First-principles data

## Cs2MgZnAg2Se4 [C222]
PET-OMAD-S+D3(BJ) (machine-learned potential) results
unit cell volume (20 atoms): 525.7 Å³

## ZnSnN2 [Pm, No. 6]
PET-OMAD-S (machine-learned potential) results
unit cell volume: 216.8 Å³
number of atoms in the cell: 16
volume per atom: 13.55 Å³

## AgHg(CO3)F [P1]
r2SCAN results
unit cell volume (7 atoms): 91.84 Å³
volume per atom: 13.12 Å³

## Mg2AgAlS4 [Aem2]
PET-MAD-S 1.6 (machine-learned potential) results
cell volume V: 705.4 Å³
number of formula units Z: 4
volume per atom: 22.04 Å³

## La2RuCuZn4 [Amm2]
PET-MAD-S 1.6 (machine-learned potential) results
unit-cell volume: 308.4 Å³
number of formula units Z: 2

## Nb3SeS5 [R3]
HSE06+D3(BJ) results
conventional cell volume (hexagonal axes): 487.9 Å³
number of atoms in the cell: 27
volume per atom: 18.07 Å³

## ZnIn2SnN4 [I-4]
r2SCAN+rVV10 results
conventional cell volume (16 atoms): 230.2 Å³

## Sr5Zn4Ga6 [P-3m1, No. 164]
r2SCAN results
unit cell volume: 374.5 Å³
number of formula units Z: 1

## RbMg4As3 [P4/mmm, No. 123]
r2SCAN results
cell volume V (8 atoms): 209.2 Å³

## Al3PAs2 [P3m1, No. 156]
PET-OMAD-S+D3(BJ) (machine-learned potential) results
cell volume (12 atoms): 257.4 Å³

## Zr2InAl2 [P4/mbm, No. 127]
r2SCAN results
unit cell volume: 199.3 Å³
number of formula units Z: 2
volume per atom: 19.93 Å³

## MgHgZn2Te4 [Fmm2, No. 42]
r2SCAN results
unit cell volume: 1007 Å³
number of formula units Z: 4

## Ca8Zn3CdSi4 [Pm-3m, No. 221]
r2SCAN results
cell volume V: 381.8 Å³
number of formula units Z: 1

## Cd5S3Se2 [I-4m2, No. 119]
PBEsol results
volume of the unit cell (20 atoms): 520.4 Å³

## BiRhS2 [P3m1]
r2SCAN+rVV10 results
cell volume V (4 atoms): 83.60 Å³
volume per atom: 20.90 Å³

## BaCdSb [C2/m, No. 12]
r2SCAN results
unit cell volume: 433.0 Å³
number of formula units Z: 4